First-principles data

r²SCAN run on KEr(SeO₄)₂ (space group P3̄) finished: mean atomic volume = 17 A^3/atom
r²SCAN+rVV10 run on amorphous Se₆₆As₁₅Ge₁₄Te₅ (remark: a learned potential made the glass) finished: mass density (ρ) = 4.333 g/cm^3, Young modulus = 13.836 GPa, average CN = 2.437, average bond length d_avg = 2.414 Å, energy of formation = -0.084 eV atom⁻¹
r²SCAN run on YMgZn (space group Pnma) finished: average atomic basin volume of yttrium from Bader analysis = 18.5 Å^3, average atomic basin volume of magnesium from Bader analysis = 11.5 Å^3, average atomic basin volume of zinc from Bader analysis = 36.6 Å^3
r²SCAN run on Mg₂Ni₃Sn₃ intermetallic (space group P6₃/mcm) finished: ρλ figure of merit along the worst transport axis = 13.2 ×10⁻¹⁶ Ω m²